Calculated properties

Calculations on CuZn2AlS4 [I-4] with r²SCAN, quasi-harmonic to first order, at constant pressure, with the electrons' part, if any yield a r2SCAN isobaric heat capacity at 300 K of 177.6 J/(mol K).

Calculations on Ni9Mg2La [R-3m] with r²SCAN, quasi-harmonic to first order, at constant pressure, with the electrons' part, if any yield a r2SCAN isobaric heat capacity at 300 K of 290 J/(mol K).

Calculations on OsCa2H6 [Fm-3m] with r²SCAN, quasi-harmonic to first order, at constant pressure, with the electrons' part, if any yield a r2SCAN isobaric heat capacity at 300 K of 115.2 J/(mol K).

Calculations on B31 RhSi with r²SCAN, quasi-harmonic to first order, at constant pressure, with the electrons' part, if any yield a r2SCAN isobaric heat capacity at 300 K of 44.8 J/(mol K).

With r²SCAN, quasi-harmonic to first order, at constant pressure, with the electrons' part, if any, we obtain for IrOs11Si12 [P4/mmm] a r2SCAN isobaric heat capacity at 300 K of 545 J/(mol K).

Calculations on Pt7Mn [Fm-3m] with r²SCAN, quasi-harmonic to first order, at constant pressure, with the electrons' part, if any yield a r2SCAN isobaric heat capacity at 300 K of 204.0 J/(mol K).

Calculations on RuTa5 [C2/m] with r²SCAN, quasi-harmonic to first order, at constant pressure, with the electrons' part, if any yield a r2SCAN isobaric heat capacity at 300 K of 147.6 J/(mol K).

Calculations on SnCo2Hf2Sb [P-4m2] with r²SCAN, quasi-harmonic to first order, at constant pressure, with the electrons' part, if any yield a r2SCAN isobaric heat capacity at 300 K of 147.6 J/(mol K).

When SeO2 (P42/mbc) is measured, the heat capacity is 58.1 J/(mol K) (tetragonal, 298.15 K). With r²SCAN+rVV10, quasi-harmonic to first order, at constant pressure, with the electrons' part, if any, we obtain for SeO2 [P42/mbc] a r2SCAN isobaric heat capacity at 300 K of 57.9 J/(mol K).

Calculations on Tl4Pd2Li3 [P-3m1] with r²SCAN, quasi-harmonic to first order, at constant pressure, with the electrons' part, if any yield a r2SCAN isobaric heat capacity at 300 K of 231.3 J/(mol K).

With r²SCAN, quasi-harmonic to first order, at constant pressure, with the electrons' part, if any, we obtain for TaBa2N3 [C2/c] a r2SCAN isobaric heat capacity at 300 K of 125.4 J/(mol K).

Calculations on spinel Co2MgO4 with r²SCAN, quasi-harmonic to first order, at constant pressure, with the electrons' part, if any yield a r2SCAN isobaric heat capacity at 300 K of 119.7 J/(mol K).

Calculations on TiZrTe4 [P2/m] with r²SCAN+rVV10, quasi-harmonic to first order, at constant pressure, with the electrons' part, if any yield a r2SCAN isobaric heat capacity at 300 K of 148.2 J/(mol K).

With r²SCAN, quasi-harmonic to first order, at constant pressure, with the electrons' part, if any, we obtain for GdNiAl2 [Cmcm] a r2SCAN isobaric heat capacity at 300 K of 93.2 J/(mol K).

Calculations on AlGa4Co [I4/mcm] with r²SCAN, quasi-harmonic to first order, at constant pressure, with the electrons' part, if any yield a r2SCAN isobaric heat capacity at 300 K of 145.8 J/(mol K).

Measurements on KF (Fm-3m) find a heat capacity of 49.04 J/(mol K) (298 K). With r²SCAN, quasi-harmonic to first order, at constant pressure, with the electrons' part, if any, we obtain for KF [Fm-3m] a r2SCAN isobaric heat capacity at 300 K of 49.2 J/(mol K).

Calculations on InCdAsS [P3m1] with r²SCAN+rVV10, quasi-harmonic to first order, at constant pressure, with the electrons' part, if any yield a r2SCAN isobaric heat capacity at 300 K of 94.4 J/(mol K).

With r²SCAN, quasi-harmonic to first order, at constant pressure, with the electrons' part, if any, we obtain for InSi18As6 [P-31m] a r2SCAN isobaric heat capacity at 300 K of 530 J/(mol K).

Calculations on Pt4La3Ca3 [R-3] with r²SCAN+rVV10, quasi-harmonic to first order, at constant pressure, with the electrons' part, if any yield a r2SCAN isobaric heat capacity at 300 K of 252 J/(mol K).

Calculations on ScIrB2O6 [R-3] with r²SCAN, quasi-harmonic to first order, at constant pressure, with the electrons' part, if any yield a r2SCAN isobaric heat capacity at 300 K of 153 J/(mol K).

Calculations on Tl7Bi5 [Cm] with r²SCAN+rVV10, quasi-harmonic to first order, at constant pressure, with the electrons' part, if any yield a r2SCAN isobaric heat capacity at 300 K of 311 J/(mol K).

With r²SCAN, quasi-harmonic to first order, at constant pressure, with the electrons' part, if any, we obtain for ZnHgSeS [R3m] a r2SCAN isobaric heat capacity at 300 K of 94.8 J/(mol K).

In the lab, LaB6 (Pm-3m) shows a heat capacity of 96.9 J/(mol K) (298.15 K). With r²SCAN, quasi-harmonic to first order, at constant pressure, with the electrons' part, if any, we obtain for LaB6 [Pm-3m] a r2SCAN isobaric heat capacity at 300 K of 96.6 J/(mol K).

Calculations on Al2MgSi2 [P-3m1] with r²SCAN, quasi-harmonic to first order, at constant pressure, with the electrons' part, if any yield a r2SCAN isobaric heat capacity at 300 K of 112.5 J/(mol K).

With r²SCAN, quasi-harmonic to first order, at constant pressure, with the electrons' part, if any, we obtain for La3Si6N11 [P4bm] a r2SCAN isobaric heat capacity at 300 K of 316 J/(mol K).

Calculations on Cu2Y [Imma] with r²SCAN, quasi-harmonic to first order, at constant pressure, with the electrons' part, if any yield a r2SCAN isobaric heat capacity at 300 K of 75.3 J/(mol K).

With r²SCAN, quasi-harmonic to first order, at constant pressure, with the electrons' part, if any, we obtain for Bi2SrO6 [P-31m] a r2SCAN isobaric heat capacity at 300 K of 180.9 J/(mol K).

With r²SCAN, quasi-harmonic to first order, at constant pressure, with the electrons' part, if any, we obtain for NbYN2 [R3m] a r2SCAN isobaric heat capacity at 300 K of 77.2 J/(mol K).

In experiments on NiS (γ, R3m), the heat capacity is 47.1 J/(mol K) (298.15 K). Calculations on NiS [Fm-3m] with r²SCAN, quasi-harmonic to first order, at constant pressure, with the electrons' part, if any yield a r2SCAN isobaric heat capacity at 300 K of 45.8 J/(mol K).

With r²SCAN, quasi-harmonic to first order, at constant pressure, with the electrons' part, if any, we obtain for OsLaSi2 [P21/m] a r2SCAN isobaric heat capacity at 300 K of 91.6 J/(mol K).

Calculations on AlHf3N2 [P63/mmc] with r²SCAN, quasi-harmonic to first order, at constant pressure, with the electrons' part, if any yield a r2SCAN isobaric heat capacity at 300 K of 127.8 J/(mol K).

In the lab, CdO (Fm-3m) shows a heat capacity of 44.16 J/(mol K). Calculations on zinc-blende CdO with r²SCAN, quasi-harmonic to first order, at constant pressure, with the electrons' part, if any yield a r2SCAN isobaric heat capacity at 300 K of 42.6 J/(mol K).